Computed values

With r²SCAN, we obtain for RbPdAuCl4 [P-1, triclinic] a magnetic moment per formula unit of 0.00 μB.